First-principles data

C10H28N32O8 [P-1, triclinic] was studied in r2SCAN+rVV10, where its hole mass (at 2° from a) equals 6.6 m_e and its hole mass (at 21° from the normal to the ac plane) equals 19 m_e.
AgIrF5 [C2/c, monoclinic] was studied in DFT (r2SCAN), where its energy above hull equals 14 meV/atom, its cohesive energy equals 3.60 eV/atom, its density equals 6.35 g/cm³ and its formation energy with spin-orbit coupling equals -1.563 eV/atom.
Na3Ce3TiS8 [R-3m, rhombohedral] was studied in DFT (r2SCAN), where its electrons per atom (filled shells, Ce 5d) equals 1.7, its electrons per atom (filled shells, Ti 3d) equals 2.4, its band centre from the Fermi level (filled shells, Ti 3d) equals -3.74 eV and its electrons per atom (filled shells, S 3p) equals 4.8.
Within r2SCAN with HSE06 band edges, a missing P atom in BaP8 [P-1, triclinic] (2i site at (0.1, 0.38, 0.67), under the growth conditions most favorable for the defect) (remark: further charges may be stable) is found to have a formation energy with Fermi level at valence band top (charge +1) of 0.55 eV, a formation energy with Fermi level at valence band top (charge 0) of 1.01 eV and a formation energy with Fermi level at valence band top (charge -1) of 1.62 eV.
an InGaSb2(100) [zincblende (110)]/LaFeO3(100) junction was studied in r2SCAN+rVV10 with HSE06 band edges, where its valence offset (film less substrate) equals 2.68 eV and its conduction offset (film less substrate) equals -0.86 eV.
Y2TiPt4Si3 [P-4m2, tetragonal] was studied in DFT (r2SCAN), where its field gradient Vzz (Y) equals -4.00 ×10²¹ V/m², its field gradient's asymmetry (Y) equals 0.81, its field gradient Vzz (Ti) equals 0.12 ×10²¹ V/m², its field gradient's asymmetry (Ti) equals 0.00, its quadrupole coupling size (Ti) equals 0.689 MHz and its highest NQR line (Ti) equals 0.148 MHz.
Within r2SCAN+rVV10 with HSE06 band edges, P4mm BaTiO3(110) on P42/mnm SnO2(110), fit 2 is found to have a valence offset (film less substrate) of 0.476 eV and a conduction offset (film less substrate) of 0.908 eV.
MgPd6Sn [P4/mmm, tetragonal] was studied in DFT (r2SCAN), where its energy of formation equals -0.5 eV per atom.
Within DFT (r2SCAN), TaNb2Mn [Immm] is found to have a volume of 16 Å³ per atom.
Zr3Ag4Zn2 [I4/mmm] was studied in r2SCAN, with independent particles, where its film's extinction coefficient k at 365 nm equals 2.31 and its film's refractive index n at 365 nm equals 2.21.
Ba2SeS [R-3m] (at 300 K) was studied in r2SCAN+rVV10, where its cubic forces at classical thermal displacements percent of harmonic equals 19, its four phonon percent of heat carrying phonons scattering equals 9 and its tunnelling percent of conductivity equals 1.
Within hybrid DFT (HSE06), PuS2O9 [P-1, triclinic] is found to have a calculated least direct gap of 3.38 eV.
TlErF4 [Cmcm] was studied in r2SCAN shifted to the HSE06 gap (remark: 4f levels left out), where its onset of direct absorption at 1 per μm equals 6.02 eV, its calculated onset above band gap equals 0.61 eV, its onset of direct absorption at 10 per μm equals 6.48 eV, its direct absorption at 589 nm equals 0.00 per μm and its efficiency of an ideal solar cell 0.5 μm thick by direct absorption equals 0.0 %.
nickel monogermanide [P4/nmm, tetragonal] ((110) plane strained biaxially by -3%) was studied in DFT (r2SCAN), where its lowest optical phonon at the zone centre (negative if imaginary) equals 113.1 cm⁻¹.
Within r2SCAN+rVV10, C4H12AlLi [P21/c, monoclinic] is found to have an electron mass within layers of 0.58 m_e, an electron density of states mass of 0.56 m_e, an effective density of conduction states at 300 K of 1.1e+19 per cm³, a distance to the next conduction band of 0.90 eV, a hole mass of 22 m_e and a hole mass within layers of 21 m_e.
Within r2SCAN+rVV10 with HSE06 band edges, a RhF3(0001)/CdAs2(100) junction is found to have a valence offset (film less substrate) of -1.58 eV and a conduction offset (film less substrate) of 0.714 eV.